DFT results

When a neutral V vacancy in V2GeC (P63/mmc) (V-rich) is calculated with r2SCAN, the formation energy before relaxation is 3.17 eV and the total magnetic moment change ΔM is 0.0 μB. When a neutral vacancy on the Pd sublattice (V_Pd) in orthorhombic NbPd2 intermetallic (Immm, orthorhombic) (μ_Pd at the Pd-rich limit) is calculated with r2SCAN, the formation energy before relaxation is 2.40 eV and the total magnetic moment change ΔM is 0.0 μB. When a neutral vacancy on the As sublattice (V_As) in hexagonal SrCuAs (strontium copper arsenide) (P63/mmc, hexagonal) (μ_As at the As-rich limit) is calculated with r2SCAN, the formation energy before relaxation is 4.44 eV. When a neutral vacancy on the Nb sublattice (V_Nb) in hexagonal Nb3S4 (niobium sulfide) (P63/m, hexagonal) (μ_Nb at the Nb-rich limit) is calculated with r2SCAN, the formation energy before relaxation is 2.67 eV and the total magnetic moment change ΔM is 0.0 μB. When a neutral vacancy on the Y sublattice (V_Y) in monoclinic LaY3O6 (lanthanum yttrium oxide) (C2, monoclinic) (4c site (0.25, 0.03, 0.53), under Y-rich conditions) is calculated with r2SCAN, the formation energy before relaxation is 15.59 eV and the total magnetic moment change ΔM is 1 μB. We ran r2SCAN on a neutral vacancy on the Cu sublattice (V_Cu) in 2H-GaCuO2 (P63/mmc, hexagonal) (μ_Cu at the Cu-rich limit) and found that its formation energy before relaxation is 1.41 eV and its total magnetic moment change ΔM is 1 μB. We ran r2SCAN on a neutral Ta vacancy in Ta3Co3C (Fd-3m) (Ta-rich) and found that its formation energy before relaxation is 3.80 eV. We ran r2SCAN on a neutral vacancy on the Ni sublattice (V_Ni) in monoclinic NiPt3Si4 (nickel platinum silicide) (P21/m, monoclinic) (μ_Ni at the Ni-rich limit) and found that its formation energy before relaxation is 1.74 eV and its total magnetic moment change ΔM is 0.0 μB.